We ran strained cells' stresses (r2SCAN+rVV10) on orthorhombic cesium gallium antimonide CsGaSb₄ [Pnma, #62] (temperature: 600, bands: hse06, carriers: electrons, doping: 19) and found that its longitudinal elastic constant supplied to AMSET is 49 GPa. We ran r2SCAN on hexagonal magnesium copper silicide Mg₂Cu₃Si [P6₃/mmc, #194] and found that its energy cost of the most favourable interchange of two atoms of different species is 0.71 eV. We ran HSE06 on orthorhombic RbMoSbO₆ [Ima2, #46] and found that its theoretical minimum vertical gap between the valence and conduction bands is 3.95 eV. We ran r2SCAN + spin-orbit coupling on hole carriers in tetragonal magnesium mercury cadmium telluride MgHg₂CdTe₄ [I4̄2m, #121] (remark: The undoped crystal's own electrons and holes change the coefficient by 10 μV/K or more up to 10¹⁸ per cm³ at 600 K and up to 10¹⁹ at 900 K, and the second set's often at heavier doping and lower temperature too. Those values, of which some even have their sign reversed, hang on the gap, and on giving electrons and holes the same relaxation time. r2SCAN usually makes a gap too narrow. HSE06 gives these bands a gap of 0.85 eV) and found that its absolute Seebeck coefficient S(T = 900 K) at doping level N = 1e+18 cm⁻³ is -13 μV K⁻¹, its absolute Seebeck coefficient S(T = 900 K) at doping level N = 1e+19 cm⁻³ is 401 μV K⁻¹, its absolute Seebeck coefficient S(T = 900 K) at doping level N = 1e+20 cm⁻³ is 238 μV K⁻¹ and its absolute Seebeck coefficient S(T = 900 K) at doping level N = 1e+21 cm⁻³ is 93 μV K⁻¹. When monoclinic cesium protactinium sulfide Cs₂PaS₃ [C2/m, #12] is calculated with r2SCAN+rVV10, the ΔH_f is -1.75 eV per atom. We ran HSE06 on tetragonal barium hafnium selenide Ba₂HfSe₄ [I4/mmm, #139] and found that its lowest zone-center optical phonon frequency (negative if imaginary) is 24.11 cm⁻¹. We ran r2SCAN on InHf3N2 [P63/mmc] and found that its average interband ε₂ between 800 and 2500 nm is 33. We ran r2SCAN+rVV10 on the (110) surface of Ag3VSe2S2 [Cmm2] (ending in half a plane of Ag over Se, from the bulk band edges) and found that its surface IP is 4.34 eV. We ran HSE06 + spin-orbit coupling on hole carriers in monoclinic barium indium arsenide BaIn₂As₂ [P2/m, #10] and found that its absolute Seebeck coefficient S(T = 900 K) at doping level N = 1e+18 cm⁻³ is 352 μV K⁻¹, its absolute Seebeck coefficient S(T = 900 K) at doping level N = 1e+19 cm⁻³ is 354 μV K⁻¹, its absolute Seebeck coefficient S(T = 900 K) at doping level N = 1e+20 cm⁻³ is 173 μV K⁻¹ and its absolute Seebeck coefficient S(T = 900 K) at doping level N = 1e+21 cm⁻³ is 64 μV K⁻¹. We ran r2SCAN on tetragonal La-Ni-Ga compound LaNi₃Ga₄ [P4/mmm, #123] and found that its elastic modulus c11 is 174 GPa, its elastic modulus c12 is 54.9 GPa, its elastic modulus c13 is 95.8 GPa, its elastic modulus c33 is 166 GPa, its elastic modulus c44 is 47.8 GPa and its elastic modulus c66 is 14.0 GPa. When cubic tungsten oxide WO₃ [P2₁3, #198] is calculated with r2SCAN+U, the theoretical density is 5.67 g/cm³ and the energy above the lowest-energy combination of other phases is 30 meV atom⁻¹. Experiment gives WO3 (P21/c) a density of 7.16 g/cm³. We ran r2SCAN on Pd as a dilute alloying solute in fct CoPt (remark: it replaces Co) and found that its E_sol at the solubility limit is 0.16 eV, its solute relaxation volume is 5.4 Å³ per solute atom and its μ_solute is 0.3 μ_B. When a complex of a tantalum-for-zirconium substitution and an yttrium-for-zirconium substitution (Ta_Zr–Y_Zr) in m-ZrO₂ is calculated with HSE06 (remark: shallow levels aren't counted), the highest thermodynamically stable charge state is 1 e and the minimum stable defect charge q is -1 e. When monoclinic Ti-Ta-Al compound TiTaAl₂ [P2/m, #10] is calculated with PBEsol, the lowest zone-center optical phonon frequency (negative if imaginary) is 90.33 cm⁻¹. We ran HSE06 on the cubic barium titanium arsenide Ba₄TiAs₄(100) surface [P4̄3n, #218] (top layer 4 Ba (out of Ba₄As₂), then 2 Ba, 2 As, 4 As and 3 Ti, from the bulk band edges) and found that its CBM depth below vacuum is 1.20 eV. When monoclinic Y-Ga compound Y₃Ga₈ [C2/m, #12] is calculated with r2SCAN, the shear modulus is 55.5 GPa, the modulus of elasticity in tension is 135 GPa, the lateral contraction ratio ν is 0.22, the theoretical density is 6.26 g/cm³, the bulk modulus B is 79.8 GPa and the universal anisotropy is 0.27. When tetragonal cesium silver hydride CsAgH₃ [I4/mmm, #139] is calculated with BEEF-vdW, the lowest zone-center optical phonon frequency (negative if imaginary) is 47.74 cm⁻¹. We ran r2SCAN on orthorhombic Fe-Sn compound FeSn₂ [Fddd, #70] and found that its polycrystalline longitudinal elastic wave velocity v_l is 4.008 km/s, its polycrystalline shear wave velocity is 2.216 km/s and its Debye temperature (elastic) is 272.2 K. When orthorhombic AgGe₂TeSe₂ [Cmc2₁, #36] is calculated with r2SCAN+rVV10, the V_zz at the Te nucleus is -27.6 ×10²¹ V/m², the Te quadrupolar asymmetry parameter η_Q is 0.13, the V_zz at the Se nucleus is -18.6 ×10²¹ V/m² and the Se quadrupolar asymmetry parameter η_Q is 0.23. When orthorhombic Ti-Mn-Rh compound Ti₄Mn₃Rh [Pmmm, #47] is calculated with r2SCAN, the elastic modulus c11 is 251 GPa, the elastic modulus c12 is 73.2 GPa, the elastic modulus c13 is 66.8 GPa, the elastic modulus c22 is 238 GPa, the elastic modulus c23 is 105 GPa and the elastic modulus c33 is 193 GPa. We ran r2SCAN on La6CoIn2C [R-3] and found that its theoretical bandgap energy is 0.00 eV. When tetragonal Ru-Al compound RuAl₃ [P4₂/mnm, #136] is calculated with r2SCAN, the E_hull is 79 meV atom⁻¹, the cohesive energy per atom is 4.79 eV per atom and the theoretical density is 4.38 g/cm³. When orthorhombic K-Hg compound KHg₂ [Imma, #74] is calculated with r2SCAN, the ρλ along the worst axis is 22.0 ×10⁻¹⁶ Ω m². When a neutral Cd-on-Na antisite (site 2 of 2) in Na2CdSnCl6 [R3] (30-atom cell) is calculated with r2SCAN, the mean radial displacement of the defect's first coordination shell (positive outward) is -0.200 Å and the max. displacement of host atoms is 0.502 Å. We ran PBEsol on tetragonal barium strontium chloride BaSrCl₄ [P4/mmm, #123] (+2.4% biaxial strain in the (110) plane) and found that its directional harmonic mean hole mass ⟨1/m_h*⟩⁻¹ is 1.053 m_e, its strain-induced change in total energy is 7.167 meV atom⁻¹ and its avg. in-plane stress (+ = tension) is 1.610 GPa. When the orthorhombic chromium oxide CrO₃(100) surface [Ama2, #40] (top layer a half layer of CrO₂, then O) is calculated with r2SCAN+rVV10, the azimuthally averaged tensile surface stress is -0.3 N/m. When BaSr3Cu4 [P3m1] is calculated with r2SCAN+rVV10, the Ba 5p electron count per atom (filled states) is 6.0, the E_F-referenced center of mass of the occupied Ba 5p partial DOS is -14.26 eV, the Cu 3d electron count per atom (filled states) is 9.9 and the E_F-referenced center of mass of the occupied Cu 3d partial DOS is -3.04 eV. We ran r2SCAN with HSE06 band edges on a vacancy on the copper sublattice (V_Cu) in wurtzstannite Cu₂CdGeS₄ (in the growth that favours it most) and found that its formation energy with the Fermi level at midgap is 0.14 eV. We ran r2SCAN+rVV10 with HSE06 band edges on a bromine-for-tellurium substitution (Br_Te) in monoclinic aluminum telluride Al₂Te₅ [C2/m, #12] (site 4i at 0.41 0 0.12, in the growth that favours it most) (remark: further charges may be stable) and found that its formation energy at the VBM for charge state +1 is -0.13 eV and its formation energy at the VBM for charge state -1 is 1.94 eV. When electron transport in triclinic Ca₂TiSnSi₂O₁₀ [P1̄, #2] is calculated with HSE06 + spin-orbit coupling, the absolute Seebeck coefficient S(T = 900 K) at doping level N = 1e+18 cm⁻³ is -792 μV K⁻¹, the absolute Seebeck coefficient S(T = 900 K) at doping level N = 1e+19 cm⁻³ is -594 μV K⁻¹, the absolute Seebeck coefficient S(T = 900 K) at doping level N = 1e+20 cm⁻³ is -395 μV K⁻¹ and the absolute Seebeck coefficient S(T = 900 K) at doping level N = 1e+21 cm⁻³ is -191 μV K⁻¹. When Ba3AlS4Br [Pnma] (at 300 K) is calculated with r2SCAN+rVV10, the κ_L ∥ a (within one 100 nm grain) is 0.66 W/(m K), the lattice thermal conductivity along the b axis within a single 100 nm grain is 0.81 W/(m K) and the lattice thermal conductivity along the c axis within a single 100 nm grain is 0.67 W/(m K). We ran r2SCAN on orthorhombic Ti-Ta-Nb compound Ti₅Ta₂Nb [Fmm2, #42] and found that its real part of the dielectric constant at a wavelength of 633 nm is -0.49 and its imaginary dielectric function ε_2(633 nm) is 19.